Simulation summary

Rh(001) on ReO3(110) (rhenium trioxide structure) by r2SCAN+rVV10 -> interfacial distance 1.50 Å